Simulation summary

At the MS2 level, W2CuRuIr2Rh2 (C222) (remark: doubtful: it includes the strain energy of another functional's geometry) shows a formation energy from the elements of -0.2 eV atom⁻¹.
According to r²SCAN, ordered Ta0.5Nb0.5Au4 (Cmmm) has a formation energy from the elements of -0.1 eV atom⁻¹.